Simulation summary

Pb2SeTe in P4/nmm, +2.4% biaxial strain in the (001) plane
functional: DFT (LDA)
mean in-plane stress, positive in tension: 3.136 GPa